{"compound": "La6Ga2BC", "space_group": "Cm", "method": "PBEsol", "unit-cell volume (20 atoms) [Å³]": 515.0, "volume per atom [Å³]": 25.75}
{"compound": "orthorhombic Cs3LiCl4", "space_group": "#38", "method": "r2SCAN+rVV10", "unit-cell volume [Å³]": 538.1, "number of formula units Z": 2}
{"compound": "cubic Li2AuGe", "space_group": "#216", "method": "PET-OMat-S (machine-learned potential)", "unit-cell volume (Z = 4) [Å³]": 244.4}
{"compound": "monoclinic PdAu2Sn4", "space_group": "#12", "method": "MACE-MPA-0 (machine-learned potential)", "unit-cell volume (Z = 2) [Å³]": 334.3}
{"compound": "γ-Fe2SiO4", "space_group": "#227", "method": "r2SCAN+U", "unit-cell volume [Å³]": 561.7, "number of formula units Z": 8}
{"compound": "rhombohedral Y4Ga3", "space_group": "#148", "method": "r2SCAN", "unit-cell volume (hexagonal axes) [Å³]": 1016, "number of atoms in the cell": 42}
{"compound": "cubic Ru8Si7As", "space_group": "#221", "method": "r2SCAN", "unit-cell volume [Å³]": 201.9, "number of formula units Z": 1, "volume per atom [Å³]": 12.62}
{"compound": "tetragonal K3H2F", "space_group": "#139", "method": "PBEsol", "unit-cell volume [Å³]": 246.5, "number of atoms in the cell": 12, "volume per atom [Å³]": 20.54}
{"compound": "hexagonal WC", "space_group": "P-6m2", "method": "r2SCAN+D3", "unit-cell volume (Z = 1) [Å³]": 20.66}
{"compound": "tetragonal KAg2P", "space_group": "#139", "method": "r2SCAN+rVV10", "unit-cell volume (16 atoms) [Å³]": 421.3}
{"compound": "Ni6MnS8", "space_group": "Fm-3m", "method": "r2SCAN", "remark": "doubtful", "unit-cell volume [Å³]": 844.0, "number of atoms in the cell": 60}
{"compound": "trigonal ordered Al0.5Ga1.5NAs", "space_group": "#156", "method": "PET-MAD-S 1.6 (machine-learned potential)", "unit-cell volume (8 atoms) [Å³]": 133.0}
{"compound": "BaSnO3", "space_group": "R-3", "method": "TM", "unit-cell volume (hexagonal axes) [Å³]": 484.8, "number of atoms in the cell": 30, "volume per atom [Å³]": 16.16}
{"compound": "tetragonal TaNi6In", "space_group": "#123", "method": "r2SCAN+rVV10", "unit-cell volume (Z = 1) [Å³]": 97.04}
{"compound": "monoclinic La2HfZn3In6", "space_group": "#12", "method": "PBEsol", "unit-cell volume (24 atoms) [Å³]": 540.9, "volume per atom [Å³]": 22.54}
{"compound": "tetragonal ordered Ba0.5Ca0.5NbO3", "space_group": "#123", "method": "SevenNet-0 (machine-learned potential)", "unit-cell volume (10 atoms) [Å³]": 138.0}